Calculated properties

| Compound | Symmetry | Case | Theory | Volume per atom [Å^3/atom] |
|---|---|---|---|---|
| SrNiAuCd | R3m | (11-20) in-plane biaxial strain of +3% | SevenNet-l3i5 (machine-learned potential) | 25 |
| SrAg2Au | I4/mmm | - | GGA-PBEsol | 21 |
| CeSc3Ru3 | R3m | - | r²SCAN | 19 |
| V2Ni8B | Immm | - | r²SCAN | 11 |
| ZnNi2O4 | I41/amd | - | r2SCAN+U | 10 |
| CaCu2Zn2 | I4/mmm | - | r²SCAN | 17 |
| BaMgIn3 | I-4m2 | -1% biaxial strain in the (001) plane | r²SCAN | 29 |
| HfTaCu | P4/nmm | - | vdW-DF2 | 19 |